Computed values

* Ga₃Al₂As₄Sb in R3m: PBEsol cell volume (hexagonal axes) 720.6 Å³, number of formula units Z 3